| crystal | space group | functional | result |
|---|---|---|---|
| Y2Sc2Sn2N | I4/mmm | r²SCAN | conventional cell volume 311.9 Å³; number of atoms in the cell 14 |
| C6H18N8O6S2 | P-1, triclinic | r2SCAN+D3(BJ) | cell volume V 356.9 Å³; number of formula units Z 1 |
| Ni3Cu2Al | P-3m1 | PBEsol | cell volume (Z = 2) 132.7 Å³; volume per atom 11.06 Å³ |
| RbNaMnH6 | F-43m, cubic | PBEsol | unit cell volume 504.5 Å³; number of atoms in the cell 36; volume per atom 14.01 Å³ |
| Ta3VCr8 | P-4m2 | PET-OMat-S (machine-learned potential) | cell volume (12 atoms) 162.6 Å³; volume per atom 13.55 Å³ |
| Y2OSeF2 | R-3m, rhombohedral | r²SCAN | cell volume (hexagonal axes, 36 atoms) 561.4 Å³ |
| γ-LiFeO2 | - | r²SCAN | unit cell volume 141.9 Å³; number of atoms in the cell 16; volume per atom 8.870 Å³ |
| NbRuRhAl | P4mm, tetragonal | PBEsol | conventional cell volume (4 atoms) 57.37 Å³ |
| ZnBiP | P3m1, trigonal | rSCAN | unit cell volume 64.19 Å³; number of formula units Z 1 |
| Ba3Pt3Al2ZnIn3 | Cm | r²SCAN | volume of the conventional unit cell (24 atoms) 642.6 Å³ |
| Mg3Rh2Zn4 | C2/m | r²SCAN | unit cell volume 267.5 Å³; number of atoms in the cell 18 |
| WMo2 | Fmmm, orthorhombic | PBEsol | unit cell volume (12 atoms) 185.7 Å³ |